DFT results

sX-LDA predicts that copper zinc germanium selenide (Cu₂ZnGeSe₄) (Aem2) (remark: doubtful: it includes the strain energy of another functional's geometry) has an energy relative to the I4̄2m ordering of 1.697 meV/atom. DFT (r2SCAN) predicts that MgZnSeS (P3m1) has a highest LO frequency of the IR-active modes of 396 1/cm. DFT (PBEsol) predicts that TbNiSb₂ (P4/nmm) has a total magnetic moment per atom of 1.47 μB per atom. DFT (r2SCAN) predicts that Zr₆CuO (P1̄) has a bulk modulus K of 115 GPa. r²SCAN+U gives Ba₄CrTa₃O₁₂ (Im3̄m) an imaginary part of the interband dielectric function at 3 eV of 0.17 and an imaginary part of the interband dielectric function at 5 eV of 2.7. hybrid DFT (HSE06) predicts that Sn₂Si₃C₃ (Pm) has a density of electronic states g(E) within roughly 0.2 eV on either side of the Fermi level of 0.158 states/eV per atom. DFT (r2SCAN) gives Fe₃Co₄Ir (P4/mmm) a reflectance dip wavelength of 440 nm and a reflectivity at the bottom of the spectral dip of 52 %. DFT (r2SCAN) predicts that EuCO₂Cl (C2/m) has a magnitude of the Cl quadrupole coupling constant of 4.09 MHz and a Cl NQR frequency ν_NQR (highest line) of 2.05 MHz.